DFT results

Within r2SCAN+rVV10 with HSE06 band edges, a Ga antisite on the Sr site in Al1 Ga1 Se5 Sr2 (#36) (site 4a at 0 0.12 0.38) (remark: further charges may be stable) is found to have a spectral width of the emission at room temperature (h⁺ capture, initial q = 0) of 0.43 eV.

Within r2SCAN with HSE06 band edges, Na vacancy in NaPrO2 (I41/amd) (remark: further charges may be stable) is found to have an emission bandwidth at room temperature for electron capture by a center of charge 0 of 0.50 eV.

Within r2SCAN with HSE06 band edges, a native O interstitial in orthorhombic CaSnO3 is found to have an emission bandwidth at room temperature for electron capture by a center of charge +1 of 0.63 eV.

B substituting for Si in K2 O5 Si2 (#9) (site 4a at 0.34 0.48 0.64) was studied in r2SCAN with HSE06 band edges, where its emission bandwidth at room temperature for electron capture by a center of charge 0 equals 0.92 eV.

Within r2SCAN with HSE06 band edges, a B antisite on the Si site in stillwellite-type LaSiBO5 (#144) is found to have an emission bandwidth at room temperature for electron capture by a center of charge 0 of 0.83 eV.

Within r2SCAN with HSE06 band edges, O on F's site in elpasolite Cs2NaScF6 (Fm-3m) is found to have an emission bandwidth at room temperature for electron capture by a center of charge 0 of 0.76 eV.

An Al-site vacancy in ZnAl2O4 spinel was studied in r2SCAN with HSE06 band edges, where its emission bandwidth at room temperature for electron capture by a center of charge -2 equals 0.70 eV.

Cr on Zr's site in CaZrV2O8 (I-4m2) was studied in r2SCAN with HSE06 band edges, where its emission bandwidth at room temperature for electron capture by a center of charge 0 equals 0.70 eV.

Within r2SCAN+rVV10 with HSE06 band edges, a Bi antisite on the Se site in Bi3 La1 Se6 (#11) (site 2e at 0.57 0.25 0.4) (remark: further charges may be stable) is found to have an emission bandwidth at room temperature for electron capture by a center of charge 0 of 0.27 eV.

Within r2SCAN with HSE06 band edges, F on O's site in 2H-BaNiO3 (P63/mmc) (remark: further charges may be stable) is found to have a spectral width of the emission at room temperature (h⁺ capture, initial q = 0) of 0.56 eV.

Within r2SCAN with HSE06 band edges, Li substituting for Zn in defect chalcopyrite ZnGa2S4 (remark: further charges may be stable) is found to have an emission bandwidth at room temperature for electron capture by a center of charge 0 of 0.43 eV.

Within r2SCAN with HSE06 band edges, Al substituting for Ti in O6 Sb1 Sc1 Ti1 (#163) (remark: further charges may be stable) is found to have an emission bandwidth at room temperature for electron capture by a center of charge 0 of 0.71 eV.